Computed values

* Co$_{5}$FeGa$_{6}$ [Immm]: r2SCAN max. atomic-sphere spin moment m$_{s}$ 1.65 Bohr magnetons
* (01$\bar{1}$2) Ca$_{3}$IrO$_{6}$ surface [R$\bar{3}$], outermost layer CaO$_{2}$, subsurface Ca, from the bulk band edges: r2SCAN E$_{vac}$ − E$_{CBM}$ 3.37 eV
* Pd4Ag3Ga [I4/mmm], (100) surface, 4.2 Å film: MACE-MPA-0 (machine-learned potential) surface energy per unit area 0.97 J/m2
* (0001) CoMgO$_{3}$ surface [R$\bar{3}$], t$_{film}$ = 9.0 Å: r2SCAN+rVV10 vacuum work function 7.32 eV
* AsGaIn$_{4}$P$_{4}$ [Imm2]: r2SCAN (remark: without LO-TO splitting) top zone-centre optical mode 343 cm⁻¹
* F$_{12}$K$_{3}$Mn$_{4}$ [Im$\bar{3}$m]: r2SCAN+U reflectivity at 450 nm 2 %, reflectivity at 550 nm 1 %, reflectivity at 633 nm 0.0 %, reflectivity at 650 nm 0.0 %
* CsHP [P1]: HSE06 computed band gap 2.70 eV
* GeSi$_{3}$Ti$_{4}$ [Cm]: PBEsol speed of sound (longitudinal, polycrystalline) 7.494 km s⁻¹, polycrystalline transverse sound velocity 4.354 km s⁻¹, Debye temperature from elastic constants 586.1 K
* CRh$_{3}$Sc [Pm$\bar{3}$m]: HSE06+SOC intrinsic thermopower at 300 K -4 μV/K, intrinsic thermopower at 600 K 38 μV/K, intrinsic thermopower at 900 K 62 μV/K
* As$_{4}$Pd [P2$_{1}$/c]: r2SCAN elastic stiffness constant C$_{46}$ 2.5 GPa
* As$_{5}$BiLa$_{6}$ [C2/m]: r2SCAN+rVV10 ε″ (interband, 3 eV) 9.6, ε″ (interband, 5 eV) 8.5
* HfNTa [P4/nmm]: r2SCAN atomic volume 14.1 A^3/atom
* AgAl$_{2}$CuS$_{2}$Te$_{2}$ [C2]: PBEsol lowest Γ-point phonon frequency excluding acoustic modes (imaginary reported as negative) 30.30 cm⁻¹
* LiMg4Os2H13 [P63/mmc], interstitial Li, in equilibrium with the phases into which the crystal would decompose: r2SCAN with HSE06 band edges (remark: further charges may be stable) defect formation energy at mid-gap -0.43 eV
* P$_{2}$Sc$_{3}$Te [P6$_{3}$/mmc]: r2SCAN real dielectric function ε$_{1}$(633 nm) 5.6, imaginary part of the relative permittivity at 633 nm 7.6
* AuInTi$_{4}$ [Cmmm]: r2SCAN per-atom electron population of the occupied Ti(3d) states 2.9, occupied Ti 3d band center relative to the Fermi level -1.29 eV, per-atom electron population of the occupied Au(5d) states 9.5, occupied Au 5d band center relative to the Fermi level -5.16 eV, per-atom electron population of the occupied In(5s) states 1.3, occupied In 5s band center relative to the Fermi level -6.19 eV
* KBaPSe4 [Pnma]: r2SCAN+rVV10 occupied Se 4p band center relative to the valence band maximum -2.05 eV
* Hf$_{2}$O$_{8}$TiV [C222]: r2SCAN degree of spin polarisation around E$_{F}$ 98.55 %, largest local spin magnetic moment μ$_{spin}$ 0.875 Bohr magnetons
* HfN$_{2}$STi [I4mm], biaxial ε$_{∥}$ = -1%, (001) plane: LDA E$_{strain}$ 2.476 meV/atom, average of the two in-plane principal stresses (tension taken as positive) -2.240 GPa
* Cu$_{6}$MoSe$_{8}$Ti [P$\bar{4}$2m], at 300 kelvin: r2SCAN median free path of the heat carriers 90 nm, thermal-conductivity-weighted median phonon group velocity 1.8 km s⁻¹, median lifetime of the phonons responsible for heat conduction 40 ps
* H$_{2}$O$_{7}$Ti$_{3}$ [C2/m]: r2SCAN+rVV10 E$_{exf}$ per unit area 28.3 meV/Å², layer exfoliation energy (ΔE$_{exf}$) 41 meV/atom, exfoliation energy without layer relaxation 40.3 meV/Å², exfoliation energy relative to a lower-energy bulk stacking 28.8 meV/Å²
* SiO$_{2}$(001) [I$\bar{4}$2d]/ZnSb$_{2}$O$_{6}$(100) [P4$_{2}$/mnm]: r2SCAN+rVV10 with HSE06 band edges valence band offset ΔE$_{v}$ (positive if lower in the substrate) 0.367 eV, conduction band offset ΔE$_{c}$ (positive if lower in the substrate) 5.38 eV
* MgO$_{4}$W [P2/c], valence-band holes: r2SCAN+SOC thermoelectric power at 300 K and a carrier density of 1e+18 cm⁻³ 619 μV/K, thermoelectric power at 300 K and a carrier density of 1e+19 cm⁻³ 422 μV/K, thermoelectric power at 300 K and a carrier density of 1e+20 cm⁻³ 235 μV/K, thermoelectric power at 300 K and a carrier density of 1e+21 cm⁻³ 113 μV/K
* monoclinic KCu(HSeO₃)₂Cl [P2/c]: r2SCAN+U V$_{zz}$(Se) -38.5 ×10²¹ V/m², electric field gradient asymmetry η at the selenium nucleus 0.28, V$_{zz}$(Cl) 4.56 ×10²¹ V/m², electric field gradient asymmetry η at the chlorine nucleus 0.54, magnitude of C$_{Q}$(Cl) 9.00 MHz, highest pure quadrupole resonance frequency of chlorine 4.72 MHz
* BeO(10$\bar{1}$0) [P6$_{3}$mc]/La$_{2}$Si$_{2}$O$_{7}$(001) [P2$_{1}$/c] junction: r2SCAN+rVV10 work of separation (WoS) 1.27 J/m2, minimum atom–atom distance between film and substrate 1.64 angstrom, interface dipole Δ 1.16 eV
* InO$_{4}$Ta [Pbcn]: r2SCAN ΔE$_{hull}$ 100 meV/atom, E$_{coh}$ 6.15 eV atom⁻¹, density 8.35 g/cm^3, spin-orbit-corrected formation energy per atom -2.528 eV atom⁻¹
* Si$_{3}$U [Pm$\bar{3}$m]: r2SCAN free-carrier plasma energy without interband screening 5.52 eV, position of the lowest plasmon resonance 18.15 eV, −ε$_{1}$/ε$_{2}$ at 633 nm 0.08, absorptance averaged over the solar spectrum in the opaque limit 36 %, T$_{vis}$ of a 10 nm film 17 %, mean ε2 over 800–2500 nm (interband only, no Drude term) 40
* YCuZn2 [Cmcm]: r2SCAN hyperbolic bandwidth 0.00 eV, mean ε2 over 800–2500 nm (interband only, no Drude term) 37
* Dy$_{2}$PbPd$_{2}$ [P4/mbm]: r2SCAN ΔE$_{f}$ -0.93 eV atom⁻¹
* B$_{2}$Ba$_{2}$O$_{6}$V [C2/m]: r2SCAN+U atomic volume 12.8 A^3/atom
* 2H-AlN, Be replacing Al neighboring C replacing N: PBE0 pair binding energy (positive = bound) for (Be$_{Al}$–C$_{N}$)[0] from Be$_{Al}$[0] + C$_{N}$[0] 1.14 eV, pair binding energy (positive = bound) for (Be$_{Al}$–C$_{N}$)[1−] from Be$_{Al}$[1−] + C$_{N}$[0] 0.40 eV, pair binding energy (positive = bound) for (Be$_{Al}$–C$_{N}$)[2−] from Be$_{Al}$[1−] + C$_{N}$[1−] -0.82 eV
* Cu$_{2}$SrTe$_{2}$ [I4/mmm], +2.4% [100] uniaxial strain: rev-vdW-DF2 atomic volume 25.2 A^3/atom